Calculated properties

crystal	symmetry	theory	result
tetragonal Ti2ZnZr	P4mm, No. 99	r²SCAN+SOC	electronic density of states near the Fermi level (within about 0.2 eV) 1.014 states/eV per atom; Fermi velocity averaged over the Fermi surface 2.607 10⁵ m/s
monoclinic AsGa	P2/m, No. 10	mBEEF	electronic density of states near the Fermi level (within about 0.2 eV) 0.454 states/eV per atom; Fermi velocity averaged over the Fermi surface 12.17 10⁵ m/s
cubic Rh3Sb	Pm-3m, No. 221	r2SCAN	electronic density of states near the Fermi level (within about 0.2 eV) 0.456 states/eV per atom; Fermi velocity averaged over the Fermi surface 3.794 10⁵ m/s; Drude ħω_p (rms average over x, y and z) 3.576 eV; direction-averaged ρλ 17.46 10⁻¹⁶ Ω m²
monoclinic PdPt4	C2/m, No. 12	LAK	electronic density of states near the Fermi level (within about 0.2 eV) 1.773 states/eV per atom